With r²SCAN, we obtain for triclinic B2 Pd13 (P1̄, No. 2) a net moment of 0.00 μB/formula unit.
With r2SCAN+rVV10, we obtain for monoclinic Na4 O12 Sn1 W3 (Cc, No. 9) a net moment of 0.00 μB/formula unit.
Calculations on hexagonal Au1 Bi1 Pd1 (P6₃/mmc, No. 194) with r2SCAN+rVV10 yield a net moment of 0.00 μB/formula unit.
Calculations on monoclinic Al2 Te5 (C2/m, No. 12) with r2SCAN+rVV10 yield a net moment of 0.00 μB/formula unit.
Calculations on tetragonal As1 Pr1 Se1 (P4/nmm, No. 129) with r2SCAN+rVV10 (remark: 4f moments left out) yield a net moment of 0.00 μB/formula unit.
With HSE, we obtain for zincblende gallium monoarsenide a net moment of 0.00 μB/formula unit.
With r2SCAN+D4, we obtain for hexagonal Al1 Ga3 Se4 (P6₃mc, No. 186) a net moment of 0.00 μB/formula unit.
Calculations on monoclinic Ag1 Fe1 Mo2 O8 (P2/c, No. 13) with PBE+U (remark: other calculations of this phase find no net moment) yield a net moment of 5.00 μB/formula unit.
With r²SCAN, we obtain for hexagonal Mn12 P7 Y2 (P6̄, No. 174) a net moment of 0.00 μB/formula unit.
With HSE, we obtain for monoclinic Bi1 S6 Sc3 (P2₁/m, No. 11) a net moment of 0.00 μB/formula unit.
With HSE, we obtain for KFeO2 (R3) a net moment of 0.00 μB/formula unit.
With r2SCAN+rVV10, we obtain for monoclinic F2 Ga1 H1 O1 (C2, No. 5) a net moment of 0.00 μB/formula unit.
With r²SCAN, we obtain for orthorhombic B7 H26 Li5 (Cmmm, No. 65) a net moment of 0.00 μB/formula unit.
With r²SCAN, we obtain for rhombohedral Al4 Ge2 La1 Ni1 (R3̄m, No. 166) a net moment of 0.00 μB/formula unit.
With r²SCAN, we obtain for hexagonal As1 Mn1 Nb1 (P6̄2m, No. 189) a net moment of 0.92 μB/formula unit.
Calculations on orthorhombic Co2 Ni4 Pd1 Pt5 (Imm2, No. 44) with GGA-PBEsol (remark: another spin order may be lower) yield a net moment of 8.75 μB/formula unit.
With GGA-PBEsol, we obtain for monoclinic Cl5 Cs1 Li3 Na1 (Pm, No. 6) a net moment of 0.00 μB/formula unit.
Calculations on monoclinic Ba2 Bi1 La1 O6 (P2₁/c, No. 14) with r²SCAN yield a net moment of 0.00 μB/formula unit.
With r2SCAN+rVV10, we obtain for triclinic Cd8 Hg2 Mg1 S12 Tc1 (P1, No. 1) a net moment of 0.00 μB/formula unit.
With r²SCAN, we obtain for monoclinic Pt3 Si1 Y2 (P2₁/c, No. 14) a net moment of 0.00 μB/formula unit.
With WC, we obtain for cubic Co1 Ru1 (Pm3̄m, No. 221) (remark: another spin order may be lower) a net moment of 1.65 μB/formula unit.
With r²SCAN, we obtain for rhombohedral Rh4 Si1 Zn3 (R3̄m, No. 166) a net moment of 0.00 μB/formula unit.
With r²SCAN, we obtain for tetragonal Cu1 O6 Ra2 W1 (I4/mmm, No. 139) a net moment of 0.00 μB/formula unit.
Calculations on hexagonal In1 Lu1 O3 (P6₃cm, No. 185) with r²SCAN yield a net moment of 0.00 μB/formula unit.